Calculated properties

Within Boltzmann equation in PET-MAD, on a structure that the potential relaxed and DFT didn't, Na₂PtS₂ in Cmc2₁ (temperature: 300) is found to have a coherence (tunnelling) conductivity normalised to total κL at 300 K (BTE, MLIP force constants) of 6 %, a proportion of heat-carrying phonon scattering due to 4-phonon interactions at 300 K (Peierls-Boltzmann equation, machine-learning force field) of 17 % and a mean free path above which phonons carry half of the heat at 300 K (Boltzmann transport, machine-learned potential) of 13.5 nm.